| compound | space group | functional | remark | result |
|---|---|---|---|---|
| LiFeO2 (lithium iron dioxide) | No. 227 | HSE06 | - | unit cell volume (64 atoms) 579.8 Å³; volume per atom 9.060 Å³ |
| LaPt2P2 | No. 129 | r2SCAN | - | unit cell volume 180.4 Å³; number of atoms in the cell 10 |
| MgFe2PdO6 | R3 | r2SCAN+U | - | unit cell volume (hexagonal axes) 309.3 Å³; number of atoms in the cell 30 |
| AcAs | No. 225 | r2SCAN+rVV10 | - | unit cell volume (8 atoms) 264.2 Å³ |
| In2GaAlP4 | No. 115 | PBEsol | - | unit cell volume 181.6 Å³; number of formula units Z 1 |
| ZrW3O8 | Cm | MACE-MPA-0 (machine-learned potential) | doubtful: it relaxed to a cell whose proportions differ from the given one's by over 8% | unit cell volume 354.6 Å³; number of atoms in the cell 24; volume per atom 14.78 Å³ |
| TiV3O8 | Immm | PBE | - | unit cell volume 488.0 Å³; number of formula units Z 4; volume per atom 10.17 Å³ |
| Cd6S5Se | No. 8 | PBEsol | - | unit cell volume (Z = 2) 608.6 Å³ |
| TaAg3 | Pm-3m | PBEsol | - | unit cell volume 68.64 Å³; number of formula units Z 1; volume per atom 17.16 Å³ |
| Mn2TiS4 | No. 12 | r2SCAN | - | unit cell volume (Z = 2) 251.7 Å³ |
| TaNb2S6 | No. 12 | r2SCAN+rVV10 | - | unit cell volume (Z = 2) 360.7 Å³ |
| Al8CO4N4 | No. 143 | r2SCAN | - | unit cell volume (34 atoms) 380.1 Å³ |